Simulation summary

When HoNiSi2 in Cmcm is calculated with r2SCAN, the formation energy is -0.88 eV per atom. We ran r²SCAN+rVV10 on Cl4InK3 in Cmmm and found that its formation energy is -1.94 eV per atom. We ran PBEsol on CoNiPt4 in P4/nmm (2 + 2 superlattice) and found that its formation energy is -0.08 eV per atom. We ran r²SCAN+rVV10 on Ca4S3 in I-43d and found that its formation energy is -1.78 eV per atom. When NiO6PdPu in P-31c is calculated with r²SCAN+U, the formation energy is -1.61 eV per atom. We ran r²SCAN+rVV10 on Ag2BeSe4Sn in I-4 and found that its formation energy is -0.43 eV per atom. When Hg2MgSeTe3Zn in Pmm2 is calculated with SCAN (remark: doubtful: it includes the strain energy of another functional's geometry), the formation energy is -0.47 eV per atom. When Au2Cu3Ni in Cmmm is calculated with r2SCAN, the formation energy is 0.01 eV per atom. We ran HSE06 on Au5Ag6Cu in Immm (remark: doubtful: it includes the strain energy of another functional's geometry) and found that its formation energy is -0.04 eV per atom. We ran r²SCAN+U on BaCu2(PO4)2·H2O in P2_12_12_1 and found that its formation energy is -2.07 eV per atom. We ran OFR2 on Co3Ru in P-6m2 and found that its formation energy is 0.13 eV per atom. We ran r2SCAN on Pd3AuAs8 in R-3 and found that its formation energy is -0.26 eV per atom. We ran HSE06 on Cu4Pt3Sn in C2/m (remark: doubtful: it includes the strain energy of another functional's geometry) and found that its formation energy is -0.29 eV per atom. When Hf2In3Ir3Mg3Zr in Imm2 is calculated with MACE-MPA-0+D3(BJ) (machine-learned potential), the formation energy is -0.45 eV per atom. We ran r2SCAN on CoGeHf in Pnma and found that its formation energy is -0.63 eV per atom. When AlCaHfIr in F-43m is calculated with PET-OMat-S (machine-learned potential), the formation energy is -0.42 eV per atom. We ran SCAN on ordered InBr0.8I0.2 in C2/m (remark: doubtful: it includes the strain energy of another functional's geometry) and found that its formation energy is -0.75 eV per atom. We ran AM05 on ordered GeS0.2Te0.8 in C2/m (remark: doubtful: it includes the strain energy of another functional's geometry) and found that its formation energy is -0.06 eV per atom. When BiO8Se2V in P2_1/c is calculated with optB88-vdW, the formation energy is -1.49 eV per atom. We ran r2SCAN on BaSrCu2Si4 in C2/m (2 + 2 superlattice) and found that its formation energy is -0.32 eV per atom. We ran r²SCAN+rVV10 on Bi3N2Sr9 in P-3m1 and found that its formation energy is -0.95 eV per atom. When L11 PdPt is calculated with r2SCAN, the formation energy is -0.04 eV per atom. When FePt6Zr in P4/mmm is calculated with r2SCAN, the formation energy is -0.71 eV per atom. When O49Ta2Ti22 in Pmm2 is calculated with r²SCANh, the formation energy is -3.30 eV per atom. We ran r2SCAN on CrCoRuAl in F-43m and found that its formation energy is -0.29 eV per atom. When Ag3Ba8Cu3Zn2 in P1 is calculated with LDA (remark: doubtful: it includes the strain energy of another functional's geometry), the formation energy is 0.02 eV per atom. We ran r2SCAN on O12ReTm6 in R-3 and found that its formation energy is -3.57 eV per atom. When Hf4W in I4/m is calculated with r²SCAN+rVV10, the formation energy is 0.09 eV per atom. We ran r²SCAN+rVV10 on S4WZn in I-4 and found that its formation energy is -0.54 eV per atom. When nickel subsulfide in R32 is calculated with r2SCAN, the formation energy is -0.43 eV per atom. Experimentally, it has a formation enthalpy of -202.9 kJ/mol (298 K). We ran r²SCAN+rVV10 on NbO5Sb in C2/c and found that its formation energy is -2.21 eV per atom. When AuPdPtTi in I-4m2 is calculated with r2SCAN, the formation energy is -0.69 eV per atom.